Zn4CdS4Se in I-4m2 by DFT-r2SCAN → conduction-band effective mass 0.17 m0
Sc3AlTe6 in P-3m1, no spin by r²SCAN+rVV10 → theoretical electronic band gap 0.00 eV
Ti3C2N in Immm by DFT-r2SCAN → reflectance dip wavelength 740 nm, dip reflectance 33 %
MoAl2Sr3O9 in P-3m1 by DFT-r2SCAN → √⟨u_c²⟩ of O at 298 K 0.077 Å, root-mean-square displacement of oxygen perpendicular to the c axis at 298 K 0.077 Å